{"formula": "ScCoBC", "sg": "Pmc21", "xc": "DFT (r2SCAN)", "cell volume (24 atoms) [Å³]": 264.6}
{"formula": "Ba-Ga-Al compound Ba3Ga4Al4", "sg": "Immm", "xc": "DFT (r2SCAN)", "volume of the conventional unit cell (Z = 2) [Å³]": 578.8}